First-principles data

formula & symmetry & functional & remark & result \\
\hline
CaSnI4 & C2/m & r2SCAN & doubtful: it includes the strain energy of another functional's geometry & formation energy -1.35 eV per atom \\
manganese platinum gold antimonide Mn2PtAuSb2 & R3m & r2SCAN & - & states at the Fermi level 0.20 per eV per atom \\
titanium silicide Ti2Si & Pnma & r2SCAN & - & plasma frequency 2.52 eV; rms Fermi velocity 2.16 ×10⁵ m/s; resistivity times mean free path 17.9 ×10⁻¹⁶ Ω m²; lowest plasma frequency 1.92 eV; highest plasma frequency 3.07 eV; resistivity times mean free path along best axis 12.0 ×10⁻¹⁶ Ω m² \\
CuBSeS & Cc & r2SCAN & - & rms displacement along one axis (B, 0 K) 5.8 pm; rms displacement along one axis (B, 300 K) 7.8 pm; rms displacement along one axis (S, 0 K) 4.5 pm; rms displacement along one axis (S, 300 K) 7.1 pm; rms displacement along one axis (Cu, 0 K) 4.8 pm; rms displacement along one axis (Cu, 300 K) 9.9 pm \\
SrTiN2 & P4/nmm & r2SCAN with the gap of HSE06, with independent particles & - & film's extinction coefficient k at 532 nm 0.33; film's refractive index n at 532 nm 2.74 \\
Nb6Co16Ge7 & Fm-3m & r2SCAN & - & elastic constant (C11) 357 GPa; elastic constant (C12) 134 GPa; elastic constant (C44) 109 GPa \\
cobalt molybdenum fluoride CoMoF7 & P2_1 & r2SCAN+U+rVV10 & - & largest atomic moment 2.65 μB; magnetisation 0.00 T; lead of parallel spins over the best other order -1 meV per magnetic atom \\
orthorhombic Ru5Si3(100)/CsCl-type LiTl(111) stack & - & r2SCAN+rVV10 & - & work of separation 2.52 J/m²; shortest distance across 2.60 Å; contact potential 0.796 eV \\